{"formula": "MgPbAt4", "sg": "C2/m, #12", "xc": "r2SCAN+rVV10", "hole density-of-states effective mass [m_e]": 0.94, "hole effective density of states (Nv) at room temperature [cm⁻³]": 2.3e+19, "energy offset between the first and second valence bands [eV]": 0.46}